Computed values

monoclinic MnPS3(001)/6H SiC(0001)B stack; r²SCAN+rVV10 with HSE06 band edges; barrier height for holes going from MnPS3 to SiC: -1.65 eV; barrier height for electrons going from SiC to MnPS3: -1.58 eV
cubic NaBr(100)/antifluorite K2Te(111) stack; r²SCAN+rVV10 with HSE06 band edges; barrier height for holes going from NaBr to K2Te: -2.52 eV; barrier height for electrons going from K2Te to NaBr: 0.0400 eV